At the DFT (r2SCAN) level, LuRuB2 (Pnma) shows a volume of the unit cell (Z = 4) of 189.8 Å³ and a volume per atom of 11.86 Å³. According to revPBE, Y2ScAlN4 (R-3m) has a unit-cell volume (hexagonal axes, 24 atoms) of 300.9 Å³ and a volume per atom of 12.54 Å³. According to DFT-PBEsol, Cu3N (P6322) has a unit cell volume (8 atoms) of 85.00 Å³. At the PET-OMAD-S (machine-learned potential) level, MgScAu2Si2 (P-6m2) shows a volume of the conventional unit cell of 102.6 Å³, a number of formula units Z of 1 and a volume per atom of 17.09 Å³. According to SevenNet-l3i5 (machine-learned potential), LuSbO4 (C2/m) has a volume of the unit cell of 362.1 Å³ and a number of atoms in the cell of 24. At the GFN1-xTB (tight binding) level, NbS2 (R3m) (remark: doubtful: it relaxed to a cell whose proportions differ from the given one's by over 8%) shows a unit-cell volume (hexagonal axes, 18 atoms) of 279.7 Å³. At the DFT-PBE level, AuNiSn2 (P3m1) shows a cell volume V of 244.1 Å³ and a number of atoms in the cell of 12. According to SCAN, cubic perovskite CaTiO3 has a unit cell volume of 57.30 Å³ and a number of formula units Z of 1. According to hybrid DFT (HSE06), VWO4 (Pmn21) (remark: doubtful) has a unit-cell volume of 140.0 Å³, a number of formula units Z of 2 and a volume per atom of 11.67 Å³. At the DFT-PBEsol level, Ra2ErMoO6 (Fm-3m) shows a unit cell volume (Z = 4) of 594.5 Å³. At the PBEsol+D3(BJ) level, Ga2S2Se (Cc) shows a unit-cell volume (20 atoms) of 427.5 Å³. At the r²SCAN+rVV10 level, CoFBr (P21/m) shows a cell volume V (Z = 2) of 111.0 Å³.